Computed values

Sr2CrWO6 double perovskite [I4/m] / DFT (PBEsol) (remark: without LO-TO splitting) / highest optical phonon frequency at Γ 809 1/cm